Zn4MgCa (No. 216) by r2SCAN -> volume of the conventional unit cell 429.1 Å³, number of formula units Z 4
Mg3CdHgSeTe4 (P1) by PET-OMat-S+D3(BJ) (machine-learned potential) -> volume of the conventional unit cell 321.8 Å³, number of atoms in the cell 10, volume per atom 32.18 Å³
LaLiTe2 (No. 164) by PET-OMat-S (machine-learned potential) -> volume of the conventional unit cell (Z = 1) 127.9 Å³
SnSSe (No. 11) by rev-vdW-DF2 -> volume of the conventional unit cell 151.0 Å³, number of atoms in the cell 6, volume per atom 25.17 Å³
Cu2HfSr3Sb4 (No. 122) by r2SCAN -> volume of the conventional unit cell 1204 Å³, number of atoms in the cell 40
Mg2GeSiN4 (No. 7) by PBEsol -> volume of the conventional unit cell (16 atoms) 179.2 Å³, volume per atom 11.20 Å³
ordered Si0.5Ge0.5O2 (No. 30) by rigid-ion Morse (force field) -> volume of the conventional unit cell (12 atoms) 109.1 Å³
GaTlO2 (No. 155) by HSE06 -> volume of the conventional unit cell (hexagonal axes, Z = 6) 380.6 Å³, volume per atom 15.86 Å³